First-principles data

Formula  Symmetry  Case  Functional  Remark  Result
tetragonal ScAg4Zn5  P4/mmm  -  r2SCAN  -  Sc-3d N(E_F) per eV per Sc atom 1.31; Ag-4d N(E_F) per eV per Ag atom 0.037; Zn-3d N(E_F) per eV per Zn atom 0.007
BiOCl on MoO3  -  -  r2SCAN+rVV10  -  interfacial binding energy (E_b) 8.16 meV/Å^2; interlayer separation 2.93 Å; interface dipole Δ 0.0188 eV
Ir2Co3PtAl2  Pmmm  -1% biaxial strain in the (001) plane  r2SCAN  -  density of states N(E) averaged over approximately E_F ± 0.2 eV 0.492 states/eV per atom; spin polarisation in the vicinity of the Fermi level -38.78 %; max. atomic spin moment m_s 1.972 Bohr magnetons; E(ε) − E(0) 2.507 meV/atom; average in-plane stress (tensile positive) -2.979 GPa
orthorhombic ErCoGa  Pnma  -  r2SCAN  4f moments left out  logarithmic derivative of the magnetic moment with respect to volume 1.72; hydrostatic bulk modulus 84.8 GPa
tetragonal In4GeSb2Te  I-42m  T/K = 300  r2SCAN+rVV10  -  lattice thermal conductivity κ_L 6.1 W/mK; lattice contribution to thermal conductivity in the isotopically pure limit 6.1 W/mK; lattice contribution to the thermal conductivity with 100 nm grains 2.9 W/mK; lattice heat diffusivity 5.1 mm²/s; ρc_v 1.20 MJ/(m³ K); mode-heat-capacity-weighted average anharmonic linewidth as a percentage of frequency 1.5
h-boron nitride  P63/mmc  vacancy-magnesium pair (VB–MgB)  PBE0  Mg_B–v_B(+1) can rearrange into a lower defect; Mg_B–v_B can rearrange into a lower defect; v_B can rearrange into a lower defect  binding energy (isolated defects minus complex) for Mg(B)^{+1} + Vac(B)^{0} ⇌ (Mg(B)-Vac(B))^{+1} 3.28 eV
orthorhombic ordered CdSe0.25S0.75  Pmn21  cadmium vacancy defect (VCd), at (0, 0.16, 0), Wyckoff 2a  r2SCAN+rVV10 with HSE06 band edges  further charges may be stable  charge-state transition level (-1/-2) referenced to the VBM 1.08 eV; charge-state transition level (-1/-2) under the CBM 0.96 eV
Ni4AlGe3  Cm  -  r2SCAN  -  average Ni Bader charge -0.54 e; average Al Bader charge 1.87 e; average Ge Bader charge 0.10 e
rhombohedral Y3Co8Al  R3m  -  r2SCAN  -  cell volume per atom 14.8 Å3/atom
orthorhombic Pd3S  Cmcm  -  r2SCAN  -  longest S bond length in the first coordination shell 2.395 Å
orthorhombic LaSbTe  Pnma  -  r2SCAN+rVV10  -  La-5d N(E_F) per eV per La atom 0.012; La-4f N(E_F) per eV per La atom 0.008; Sb-5s N(E_F) per eV per Sb atom 0.003; Sb-5p N(E_F) per eV per Sb atom 0.052; Te-5s N(E_F) per eV per Te atom 0.001; Te-5p N(E_F) per eV per Te atom 0.082
monoclinic Cu2MgF8  P21/c  -  r2SCAN  -  nearest-neighbour bond length d(Cu–F) 1.75 Å; nearest-neighbour bond length d(Mg–F) 1.98 Å
monoclinic C17H17BrO5  P21  -  r2SCAN+rVV10  -  average C Bader charge 0.26 e; average H Bader charge 0.09 e; average O Bader charge -1.18 e; average Br Bader charge -0.07 e
TeSe  P1  -  r2SCAN+rVV10  -  average Te Bader charge 0.25 e; average Se Bader charge -0.25 e
BaLaYMnO6  P21  -  r2SCAN+U  -  largest atom-resolved magnetic moment 2.61 Bohr magnetons; magnetic polarization J 0.00 T; energy by which FM order is favored over the best competing order -4.1 meV per magnetic atom
HfGe  Cmcm  (010) surface  the study of adsorption in HSE06 (starting from r2SCAN's structures)  -  ΔE_H* (HSE06) 0.33 eV; ΔE_N* (HSE06) -0.04 eV; hydrogen adsorption energy minus nitrogen adsorption energy with the HSE06 hybrid functional 0.37 eV
tetragonal MgTi2Pd3  P4/mmm  -  r2SCAN  -  lowest q = 0 optical phonon frequency ν_opt (minus sign if imaginary) 76.91 1/cm
trigonal Mg2Y2LuIn  P-3m1  under biaxial strain of -1.5% in the (0001) plane  PET-OMAD-S (machine-learned potential)  -  E(ε) − E(0) 4.610 meV/atom; average in-plane stress (tensile positive) -1.981 GPa
PaMnCSb  P4/nmm  temperature: 300  Boltzmann equation in r2SCAN  -  mean phonon Γ/ω (r2SCAN, 300 K) 1.0 %; ratio of coherence conductivity κ_c to total lattice thermal conductivity κ_L at room temperature (BTE with the r2SCAN functional) 1.02 %
monoclinic Ag2BiScS4  P2/m  -  r2SCAN  -  single-crystal elastic constant C46 -10.3 GPa
rhombohedral platinum sesquisulfide  R-3m  mobile holes (h⁺)  r2SCAN + SOC  The undoped crystal's own electrons and holes change the coefficient by 10 μV/K or more up to 10²¹ per cm³ at 300 K, up to 10²¹ at 600 K and up to 10²¹ at 900 K, and the second set's often at heavier doping and lower temperature too. Those values hang on the overlap, and on giving electrons and holes the same relaxation time. r2SCAN can close a real gap. HSE06 gives these bands no gap  peak thermoelectric power factor per relaxation time at room temperature 1.3 ×10¹⁰ W/(m K² s); peak thermoelectric power factor per relaxation time at 600 K 4.8 ×10¹⁰ W/(m K² s); peak thermoelectric power factor per relaxation time at 900 K 9.8 ×10¹⁰ W/(m K² s)
Hf4ZrN4  I4/m  -  r2SCAN  -  average atomic basin volume of hafnium from Bader analysis 13.2 Å3; average atomic basin volume of zirconium from Bader analysis 15.8 Å3; average atomic basin volume of nitrogen from Bader analysis 12.1 Å3
AgNO3  Pbca  -  r2SCAN  -  effective electron mass in the c direction 1.0 mₑ; electron effective mass m_e* along the b direction 2.0 mₑ; conduction-band effective mass along a 2.4 mₑ
rhombohedral MoSiP3O11  R-3c  -  r2SCAN+U  -  bulk modulus B 46 GPa
monoclinic C16H12CdO5  P2/c  -  r2SCAN+rVV10  -  energy offset between the first and second valence bands 0.48 eV
K2PtSeS  Imm2  -  r2SCAN+rVV10 shifted to the HSE06 gap  -  static refractive index n(0) 2.32; high-frequency dielectric constant ε_∞ 5.40; refractive index at 589 nm 2.49; birefringence Δn at long wavelengths 0.638; birefringence at a wavelength of 589 nm 0.819; threshold energy for direct absorption of 1 per micrometer 3.01 eV
AgPdZr2F11  C2/m  -  HSE06  -  calculated VBM–CBM gap 3.16 eV
monoclinic Mo3RuCN3  Pm  -  r2SCAN+SOC  -  density of states N(E) averaged over approximately E_F ± 0.2 eV 0.354 states/eV per atom
monoclinic caesium tetraiodoferrate(III)  P21/c  -  r2SCAN+U+rVV10  -  EFG V_zz (Cs) -1.35 ×10²¹ V/m²; asymmetry parameter of the electric field gradient at Cs 0.69; magnitude of the Cs quadrupole coupling constant 0.112 MHz; highest nuclear quadrupole resonance frequency of cesium 0.023 MHz; EFG V_zz (Fe) -1.34 ×10²¹ V/m²; asymmetry parameter of the electric field gradient at Fe 0.82
tetragonal MgMnGaO4  P4122  -  r2SCAN+U  -  net magnetization 0.00 μ_B/atom
orthorhombic yttrium trifluoride  Pnma  silicon diffusing interstitially, orthorhombic, 4+ charge state  r2SCAN  1 of the search's elastic bands or relaxations gave no result, which could hide a lower path  migration barrier along [0 1 0] 2.35 eV; upper limit of the migration energy for three-dimensional diffusion 2.64 eV
Gd2Zr2O7  P21/c  -  r2SCAN  -  net magnetization 0.00 μ_B/atom